{"compound": "Ca5SeS4", "space_group": "C2/m", "system": "Li on Ca's site, site 4i at 0.4 0 0.6", "method": "r2SCAN with HSE06 band edges", "remark": "further charges may be stable", "charge-state transition level (0/-) referenced to the VBM [eV]": 0.56, "charge-state transition level (0/-) under the CBM [eV]": 2.67}
{"compound": "La3GaOS5", "space_group": "Pnma", "method": "r2SCAN", "unsigned quadrupole coupling constant (QCC) of O [MHz]": 0.584, "highest O NQR frequency [MHz]": 0.175}
{"compound": "SrPdZn3", "space_group": "Cmcm", "method": "r2SCAN", "per-atom electron population of the occupied Pd(4d) states": 9.7, "Pd 4d-band center vs. EF (occupied states) [eV]": -3.08, "per-atom electron population of the occupied Zn(3d) states": 10, "Zn 3d-band center vs. EF (occupied states) [eV]": -7.43}
{"compound": "amorphous La40O60", "system": "Ni-on-La substitution, averaged over sites, Fermi level at the valence band maximum, referenced to fcc Ni and double-hcp La", "method": "r2SCAN", "remark": "the same calculation in HSE06 failed its lab check; a learned potential made the glass", "formation energy E^f[X^q] at q = +1 [eV]": 6.51, "formation energy E^f[X^q] at q = 0 [eV]": 6.88, "formation energy E^f[X^q] at q = -1 [eV]": 8.09, "formation energy E^f[X^q] at q = -2 [eV]": 10.67}
{"compound": "Ca3Ru2Ga9", "space_group": "Immm", "method": "r2SCAN", "minimum Ga–Ga interatomic distance [Å]": 2.53, "distance between the nearest ruthenium and gallium atoms [Å]": 2.61, "distance between the nearest calcium and ruthenium atoms [Å]": 3.05, "distance between the nearest calcium and gallium atoms [Å]": 3.08}
{"compound": "uranium boron carbide", "space_group": "Cmcm", "method": "r2SCAN", "unscreened intraband plasma energy [eV]": 1.89, "lowest volume plasmon energy Ep [eV]": 18.36, "−ε1/ε2 at 633 nm": 0.03, "solar absorptivity of the opaque material [%]": 48, "visible light transmittance of a 10 nm film [%]": 28, "interband ε2 averaged over 800–2500 nm": 32}
{"compound": "Ag10Te4SeS", "space_group": "C2", "method": "r2SCAN", "average DOS within approximately ±0.4 eV of the Fermi level [states/eV per atom]": 0.380, "ΔE_mix vs. C2/c Ag5Te2Se and C2/c Ag5Te2S [meV atom⁻¹]": -0.112}
{"compound": "KNaRhF6", "space_group": "P312", "method": "r2SCAN", "Vzz at the K nucleus [×10²¹ V/m²]": -1.04, "EFG asymmetry parameter η at the K site": 0.00, "unsigned quadrupole coupling constant (QCC) of K [MHz]": 1.52, "highest K NQR frequency [MHz]": 0.761, "Vzz at the Na nucleus [×10²¹ V/m²]": 0.71, "EFG asymmetry parameter η at the Na site": 0.00}
{"compound": "1T-PdTe2(0001)/zinc-blende BeTe(110) stack", "method": "r2SCAN+rVV10", "remark": "this method failed a lab check: work of separation", "work of interfacial separation [J/m^2]": 0.179}
{"compound": "ScZrCoZn", "space_group": "P4mm", "method": "PBEsol", "average DOS within approximately ±0.4 eV of the Fermi level [states/eV per atom]": 0.812, "spin polarization near the Fermi level [%]": -0.65}
{"compound": "BaPdWO6", "space_group": "P312", "method": "r2SCAN + spin-orbit coupling", "spin splitting of the valence band [meV]": 130, "conduction band spin-splitting energy [meV]": 11}
{"compound": "Zr6IrGe2", "space_group": "P-62m", "system": "193Ir Mössbauer resonance", "method": "r2SCAN", "Ir isomer shift relative to Ir metal [mm/s]": 2.82}
{"compound": "V3AlB4", "space_group": "Pmmm", "method": "r2SCAN", "density of states at the Fermi level [per eV per atom]": 0.45}
{"compound": "Ca3In2Ge3", "space_group": "Cmcm", "method": "r2SCAN", "Ca 3d projected DOS at the Fermi level (states/eV per Ca atom)": 0.24, "In 5s projected DOS at the Fermi level (states/eV per In atom)": 0.039, "In 5p projected DOS at the Fermi level (states/eV per In atom)": 0.15, "Ge 4s projected DOS at the Fermi level (states/eV per Ge atom)": 0.036, "Ge 4p projected DOS at the Fermi level (states/eV per Ge atom)": 0.24}
{"compound": "Mg2ZnSe2S", "space_group": "Cmc21", "system": "Ni-on-Mg substitution", "method": "r2SCAN with HSE06 band edges", "charge-state transition level (+/0) referenced to the VBM [eV]": 0.55, "charge-state transition level (+/0) under the CBM [eV]": 2.98, "charge-state transition level (0/-) referenced to the VBM [eV]": 2.54, "charge-state transition level (0/-) under the CBM [eV]": 0.99}
{"compound": "LaSc2P3", "space_group": "P-3m1", "method": "r2SCAN", "ωp [eV]": 2.00, "√⟨v_F²⟩ [×10⁵ m/s]": 5.76, "resistivity–mean free path product (ρλ) [×10⁻¹⁶ Ω m²]": 71.6, "minimum plasma energy ħω_p [eV]": 1.99, "ħω_p (max) [eV]": 2.04, "ρλ along the most favorable axis [×10⁻¹⁶ Ω m²]": 69.6}
{"compound": "Rh3PdPt12", "space_group": "P4/mmm", "method": "r2SCAN", "magnetic moment per atom [μB/atom]": 0.49}
{"compound": "C15H24Cl2FeN24O8", "space_group": "R3", "method": "r2SCAN+rVV10", "distance between the nearest carbon and hydrogen atoms [Å]": 1.08, "minimum N–N interatomic distance [Å]": 1.31, "distance between the nearest carbon and nitrogen atoms [Å]": 1.32, "distance between the nearest oxygen and chlorine atoms [Å]": 1.44, "distance between the nearest iron and nitrogen atoms [Å]": 1.95}
{"compound": "Cs2MnI2Br4", "space_group": "I4/mmm", "method": "r2SCAN+U+rVV10 shifted to the HSE06 gap", "calculated absorption edge offset above Eg [eV]": 0.44, "direct optical absorption onset E_onset at 10 μm⁻¹ [eV]": 1.47, "optical absorption coefficient for vertical transitions at a wavelength of 589 nm [per μm]": 37, "ideal PCE at 0.5 μm absorber thickness (direct transitions only) [%]": 13.9}
{"compound": "GaNb4Te8", "space_group": "R3m", "method": "r2SCAN+rVV10", "magnetisation μ0M [T]": 0.033}
{"compound": "Ag3TaSSe3", "space_group": "R3m", "system": "-1.5% (0001) biaxial strain", "method": "HLE17", "calculated direct band gap [eV]": 2.175}
{"compound": "Pb2HgSSe2", "space_group": "P3m1", "method": "SevenNet-0 (machine-learned potential)", "lowest Γ-point phonon frequency excluding acoustic modes (imaginary reported as negative) [cm⁻¹]": 11.49}
{"compound": "ZrCuSiAs-type LaMnAsO", "method": "r2SCAN", "mean on-site force constant Φii of La [N/m]": 171, "mean on-site force constant Φii of Mn [N/m]": 111, "mean on-site force constant Φii of As [N/m]": 118, "mean on-site force constant Φii of O [N/m]": 132}
{"compound": "MnNi3Ga2", "space_group": "P-3m1", "system": "+0.75% (0001) biaxial strain", "method": "SevenNet-0 (machine-learned potential)", "remark": "without LO-TO splitting", "top zone-centre optical mode [cm⁻¹]": 228}